According to r²SCAN, the Hf-Mn-Zn compound Hf$_2$MnZn (P4/mmm, no. 123) has a formation energy of -0.1 eV/atom.
According to r2SCAN+U, Ra$_2$CaPuO$_6$ (radium calcium plutonium oxide) (C2/m, no. 12) has a distance to the convex hull of 0.0 meV/atom and a density ρ of 8.29 g/cm^3.
According to r²SCAN, TiV$_2$B (titanium vanadium boride) (Cmcm, no. 63) has an interband imaginary permittivity ε″ at 0.5 eV of 68, an interband imaginary permittivity ε″ at 0.75 eV of 53, an interband imaginary permittivity ε″ at 1 eV of 39, an interband imaginary permittivity ε″ at 1.25 eV of 41, an interband imaginary permittivity ε″ at 1.5 eV of 32 and an interband imaginary permittivity ε″ at 2 eV of 26.
At the r2SCAN+rVV10 level, C$_{10}$H$_8$N$_{14}$Zn (P$\bar{1}$, no. 2) shows an electron effective mass m$_n$* (density of states) of 10 m_0, an electron effective density of states (Nc) at room temperature of 8.4e+20 per cm³, an energy of the next conduction band above the lowest one of 0.00 eV, an effective mass of holes of 26 m_0, a hole DOS effective mass of 13 m_0 and an effective density of states in the valence band at room temperature of 1.2e+21 per cm³.
According to r²SCAN, the Y-Pt-Ga compound Y$_2$Pt$_4$Ga$_3$ (Cmce, no. 64) has a density of states at the Fermi level of 0.45 per eV per atom.
At the r²SCAN level, the Y-Rh-Cd compound Y$_{10}$RhCd$_3$ (P6$_3$/mmc, no. 194) shows a zz component of the Rh electric-field-gradient tensor in its principal axis system of 17.9 ×10²¹ V/m², a η$_Q$(Rh) of 0.00, a zz component of the Cd electric-field-gradient tensor in its principal axis system of 5.61 ×10²¹ V/m² and a η$_Q$(Cd) of 0.71.
At the r2SCAN with HSE06 band edges level, the sodium vacancy (V$_{Na}$) in Na$_4$MgTeO$_6$ (C2, no. 5) (site 2a at 0 0 0, in the growth that favours it most) (remark: further charges may be stable) shows an E$_{form}$ at the VBM (q = +1) of 2.09 eV, an E$_{form}$ at the VBM (q = 0) of 1.52 eV and an E$_{form}$ at the VBM (q = -1) of 3.20 eV.
According to r2SCAN with hybrid band edges, the a-Si$_{0.5}$Zr$_{0.5}$O$_{1.45}$N$_{0.36}$–GaN interface (remark: a learned potential made the glass; this method failed a lab check: barrier for electrons) has a conduction-band offset ΔE$_c$ (insulator minus the semiconductor) of 2.145 eV.